Computed values

DFT (r2SCAN) gives InS$_{6}$Y$_{3}$ (space group Pnnm) a conduction-band density-of-states effective mass of 0.71 m0, an effective density of states in the conduction band at 300 K of 1.5e+19 cm^-3, an energy distance from the lowest conduction band to the next of 0.00 eV, a m$_{h}$* of 1.4 m0, a m$_{h}$* (DOS) of 1.5 m0 and a N$_{V}$ (300 K) of 4.7e+19 cm^-3.
DFT-PBEsol predicts that CoFe$_{2}$NiPt$_{2}$ (space group P4mm) has a formation energy from the elements of -0.1 eV atom⁻¹.
DFT (r2SCAN) predicts that AlNa$_{3}$P$_{2}$ (space group Ibam) has a static relative permittivity of 15.
DFT-PBE predicts that K3Cr2P3S12 (space group P21/c) (remark: it relaxed far from the starting structure) has a spin moment at the Cr site of 2.61 Bohr magnetons.